crystal, space group, method, calculated lowest direct bandgap [eV]
tetragonal SrIF, P4/nmm, HSE06, 5.53